First-principles data

Crystal; Symmetry; Case; Functional; Position of filled surface states above the valence band edge [eV]; Mean in-plane tensile surface stress [N/m]
reidite (ZrSiO4); I41/a; (110) surface, ending in 2 O over ZrSi; DFT (r2SCAN); 0.81; -0.7